{"compound": "tetragonal GaAgRuTi", "space_group": "#119", "method": "RPBE", "cell volume V (8 atoms) [Å³]": 126.0}
{"compound": "monoclinic CrBaO3", "space_group": "#9", "method": "r2SCAN+U+rVV10", "cell volume V [Å³]": 273.0, "number of atoms in the cell": 20, "volume per atom [Å³]": 13.65}
{"compound": "triclinic NbIn15Ag16Te24Se8", "space_group": "#1", "method": "r2SCAN+rVV10", "cell volume V [Å³]": 2036, "number of atoms in the cell": 64}
{"compound": "B1 MgSe", "method": "DFT-PBEsol", "cell volume V (8 atoms) [Å³]": 161.8}
{"compound": "K6B2AsP3", "space_group": "P1", "method": "MACE-MPA-0 (machine-learned potential)", "cell volume V (Z = 1) [Å³]": 354.8, "volume per atom [Å³]": 29.57}
{"compound": "tetragonal Ga2Ni9Ta", "space_group": "#123", "method": "DFT-r2SCAN", "cell volume V (12 atoms) [Å³]": 136.3}
{"compound": "tetragonal CS2", "space_group": "#136", "method": "rVV10", "cell volume V (6 atoms) [Å³]": 154.7}
{"compound": "orthorhombic ThSr2O4", "space_group": "#55", "method": "DFT-r2SCAN", "cell volume V (Z = 2) [Å³]": 238.7}
{"compound": "hexagonal ordered Si0.5Ge0.5", "space_group": "#194", "method": "DFT (LDA)", "cell volume V (4 atoms) [Å³]": 69.45}
{"compound": "orthorhombic ordered ZnS0.5Se0.5", "space_group": "#25", "method": "DFT-PBEsol", "cell volume V (12 atoms) [Å³]": 248.8}
{"compound": "TaW2Ru", "space_group": "F-43m", "method": "DFT-PBEsol", "cell volume V (16 atoms) [Å³]": 249.3}
{"compound": "BaPbTi2O6", "space_group": "P4mm", "method": "r2SCANh", "cell volume V [Å³]": 126.5, "number of formula units Z": 1}
{"compound": "tetragonal Re2Zn5N8", "space_group": "#119", "method": "DFT-HSE06", "cell volume V [Å³]": 386.4, "number of atoms in the cell": 30, "volume per atom [Å³]": 12.88}
{"compound": "hexagonal NiMg2Si", "space_group": "#194", "method": "PET-OMat-S (machine-learned potential)", "cell volume V (Z = 2) [Å³]": 126.9}
{"compound": "pyrite-type PtAs2", "method": "rev-vdW-DF2", "cell volume V [Å³]": 223.5, "number of formula units Z": 4, "volume per atom [Å³]": 18.63}
{"compound": "GaAlS3", "space_group": "Cm", "method": "DFT-PBEsol", "cell volume V (20 atoms) [Å³]": 375.9, "volume per atom [Å³]": 18.79}
{"compound": "orthorhombic ordered PtGe0.5Si0.5", "space_group": "#31", "method": "PET-OMat-S (machine-learned potential)", "cell volume V [Å³]": 128.5, "number of atoms in the cell": 8}
{"compound": "InMo(PO4)3", "space_group": "R-3", "method": "DFT-r2SCAN", "cell volume V (hexagonal axes) [Å³]": 1438, "number of formula units Z": 6}
{"compound": "wurtzite BN", "method": "vdW-DF-cx", "cell volume V [Å³]": 23.93, "number of formula units Z": 2, "volume per atom [Å³]": 5.982}
{"compound": "monoclinic TiAgF7", "space_group": "#13", "method": "r2SCAN+rVV10", "cell volume V [Å³]": 265.0, "number of formula units Z": 2}
{"compound": "hexagonal close-packed Zn", "method": "PET-OMAD-S (machine-learned potential)", "cell volume V (2 atoms) [Å³]": 28.32}
{"compound": "monoclinic NiCoIr2", "space_group": "#12", "method": "SevenNet-l3i5 (machine-learned potential)", "cell volume V (Z = 2) [Å³]": 103.5}
{"compound": "L21 AlNi2Nb", "method": "PET-OMat-S (machine-learned potential)", "cell volume V [Å³]": 214.9, "number of atoms in the cell": 16, "volume per atom [Å³]": 13.43}
{"compound": "trigonal Hg4Zn2Se5Te", "space_group": "#156", "method": "DFT-PBEsol", "cell volume V [Å³]": 330.3, "number of atoms in the cell": 12, "volume per atom [Å³]": 27.52}